{"formula": "SrCoZn", "sg": "Imma", "xc": "r2SCAN meta-GGA", "Sr local moment [μB]": -0.10, "Co local moment [μB]": 1.70, "Zn local moment [μB]": -0.06}
{"formula": "CsNaHgTe2", "sg": "I-4m2", "xc": "r²SCAN+rVV10 shifted to the HSE06 gap", "static refractive index n(0)": 2.68, "optical dielectric constant": 7.20, "refractive index at 589 nm": 3.20, "Δn(λ → ∞)": 0.100, "Δn at 589 nm": 0.215, "threshold energy for direct absorption of 1 per micrometer [eV]": 1.20}
{"formula": "CsY(SO4)2", "sg": "P-3", "xc": "r2SCAN meta-GGA", "electron effective mass in the ab plane [m_0]": 1.7, "electron effective mass along [001] [m_0]": 2.6}
{"formula": "Cu2MnSiS3Se", "sg": "Cm", "xc": "r2SCAN meta-GGA", "net spin moment [μ_B/atom]": 0.62}
{"formula": "Ni3OF5", "sg": "P2/m", "xc": "r²SCAN+U shifted to the HSE06 gap", "calculated onset energy in excess of the band gap Eg [eV]": 0.52, "threshold energy for direct absorption of 10 per micrometer [eV]": 3.37, "direct optical absorption coefficient α at λ = 589 nm [per μm]": 0.00, "theoretical maximum power conversion efficiency of a 0.5 μm thick solar cell from direct absorption [%]": 4.5}
{"formula": "CaLaCrTaO6", "sg": "Pc", "xc": "r²SCAN+U", "stiffness matrix element C11 [GPa]": 256, "stiffness matrix element C12 [GPa]": 123, "stiffness matrix element C13 [GPa]": 98.7, "stiffness matrix element C22 [GPa]": 257, "stiffness matrix element C23 [GPa]": 86.1, "stiffness matrix element C33 [GPa]": 128}
{"formula": "RbIO2F2", "sg": "Pca21", "xc": "r²SCAN+rVV10", "bulk modulus K [GPa]": 26}
{"formula": "Sc6Cu5Ge", "sg": "Immm", "xc": "r2SCAN meta-GGA", "Vzz(Ge) [×10²¹ V/m²]": 0.97, "Ge-site field-gradient asymmetry parameter": 0.34, "magnitude of the Ge quadrupole coupling constant [MHz]": 4.59, "highest ν_NQR(Ge) [MHz]": 0.758}
{"formula": "LiInSiO4", "sg": "Pnma", "case": "positive charge carriers (holes)", "xc": "r²SCAN+SOC", "S at carrier concentration 1e+18 cm⁻³ and T = 900 K [μV/K]": 845, "S at carrier concentration 1e+19 cm⁻³ and T = 900 K [μV/K]": 646, "S at carrier concentration 1e+20 cm⁻³ and T = 900 K [μV/K]": 448, "S at carrier concentration 1e+21 cm⁻³ and T = 900 K [μV/K]": 250}
{"formula": "KCuI2Br6", "sg": "P-1", "xc": "r²SCAN+rVV10", "electron band mass [m_0]": 1.40}
{"formula": "InPb2Bi(112) surface", "sg": "I4/mmm", "xc": "r2SCAN meta-GGA", "surface energy [J/m2]": 0.27}
{"formula": "HoMnGe", "sg": "Pnma", "xc": "r2SCAN meta-GGA", "magnitude of the Ge quadrupole coupling constant [MHz]": 24.1, "highest ν_NQR(Ge) [MHz]": 4.00}
{"formula": "Ti2ZnGe3", "sg": "Amm2", "case": "+1% biaxial strain in the (100) plane", "xc": "PET-OMAD-S (machine-learned potential)", "lowest zone-center optical phonon frequency (negative if imaginary) [cm⁻¹]": 82.65}
{"formula": "MnOsSi2", "sg": "P21", "case": "at 6 GPa", "xc": "PET-OMat-S (machine-learned potential)", "cell volume per atom [Å3/atom]": 12.3}
{"formula": "CrCoNiGa", "sg": "F-43m", "xc": "r²SCAN+SOC", "Cr orbital moment for magnetization along the a axis [μB]": -0.017, "Co orbital moment for magnetization along the a axis [μB]": 0.030, "Ni orbital moment for magnetization along the a axis [μB]": 0.019}
{"formula": "Pd5SnSi", "sg": "P4/mmm", "xc": "r2SCAN meta-GGA", "bulk resistivity at room temperature [micro-ohm cm]": 13.0}
{"formula": "Ac3Cu2RhO9", "sg": "C2/m", "xc": "r2SCAN meta-GGA", "net spin moment [μ_B/atom]": 0.00}
{"formula": "clinosafflorite (CoAs2)", "xc": "r2SCAN meta-GGA", "remark": "By 300 K the gap moves by over half of itself, which is too much for a theory of second order", "temperature coefficient of the conduction band edge at room temperature (fixed lattice) [meV/K]": -0.10, "fixed-lattice zero-point renormalisation of the conduction band edge [meV]": -21, "CBM renormalization at room temperature without thermal expansion [meV]": -40}
{"formula": "MgZr2O5", "sg": "Cmcm", "xc": "r²SCAN, of the electrons alone, at long wavelengths", "birefringence": 0.075, "optical refractive index": 1.930}
{"formula": "C18H12ClCu2N4O2", "sg": "Ama2", "xc": "r²SCAN+rVV10", "3d-projected electron count per Cu site in the occupied bands": 9.5, "Cu 3d-band center vs. VBM (occupied states) [eV]": -1.63, "2p-projected electron count per C site in the occupied bands": 2.6, "C 2p-band center vs. VBM (occupied states) [eV]": -5.56, "2p-projected electron count per O site in the occupied bands": 4.7, "O 2p-band center vs. VBM (occupied states) [eV]": -4.47}
{"formula": "KMgF3(100) on top of Sr2NBr(0001), fit 2", "xc": "r²SCAN+rVV10", "work of separation [J/m2]": 0.186, "minimum distance across the interface d_min [Å]": 2.75, "interface dipole [eV]": 0.377}
{"formula": "Ca2Rh4AuSb3", "sg": "P-4m2", "case": "121Sb Mössbauer spectroscopy", "xc": "r2SCAN meta-GGA", "site-averaged isomer shift δIS (rel. to InSb) [mm/s]": 1.69}
{"formula": "Rb2NaInBi2", "sg": "Ibam", "xc": "r²SCAN+rVV10", "formation energy [eV atom⁻¹]": -0.53}
{"formula": "MgTa2O6", "sg": "P321", "xc": "r2SCAN meta-GGA", "formation energy relative to the convex hull [meV per atom]": 20, "cohesive energy [eV atom⁻¹]": 6.97, "mass density [g/cm3]": 8.09, "heat of formation with spin-orbit effects included [eV atom⁻¹]": -3.118}